Computed values

crystal, functional, remark, Φ_m of the separated electrode [eV], ideal work of separation with unrelaxed surfaces [J/m²]
PdZr/amorphous ZrO2 gate stack, r2SCAN, a learned potential made the glass, 3.578, 3.650
Os3Lu/amorphous HfO2 gate stack, r2SCAN, a learned potential made the glass, 3.184, 3.398
"largely disordered LaPd/amorphous HfSiO4 gate stack, interfacial oxygen 2 nm⁻²", r2SCAN, a learned potential made the glass, 2.535, 2.983
crystalline Ta3Be on amorphous HfO2, r2SCAN, a learned potential made the glass, 4.136, 3.616